At the PBEsol level, MoSiC2 in P63mc, #186 shows a unit cell volume of 91.85 Å³ and a number of formula units Z of 2. According to r2SCAN+rVV10, Th5SbTe4 in P4/mmm has a unit cell volume (Z = 1) of 284.3 Å³.